r2SCAN meta-GGA gives LaBiF6 (space group Amm2, #38) a unit cell volume (Z = 2) of 222.4 Å³.
DFT (PBEsol) gives LiSrAl3P4 (space group P-43m, #215) a unit cell volume (Z = 1) of 199.9 Å³ and a volume per atom of 22.21 Å³.
DFT-LDA predicts that SnSi5 (space group P3m1, #156) has a unit cell volume of 130.0 Å³ and a number of formula units Z of 1.
r2SCAN+SOC gives Cu2SnS3 (space group Imm2, #44) a cell volume of 239.7 Å³ and a number of formula units Z of 2.
r2SCAN meta-GGA predicts that SnSbO4 (space group Cmmm, #65) has a cell volume (Z = 4) of 306.2 Å³.
r2SCAN meta-GGA predicts that CrRu4Al3 (space group I4/mmm, #139) has a conventional cell volume (Z = 2) of 209.4 Å³.
PET-MAD-S 1.6 (machine-learned potential) gives K2AcBiSe4 (space group P2/m, #10) a cell volume V of 260.2 Å³ and a number of formula units Z of 1.
r2SCAN+rVV10 gives MgAl2SbSe4 (space group P-3m1, #164) a volume of the conventional unit cell (16 atoms) of 407.8 Å³.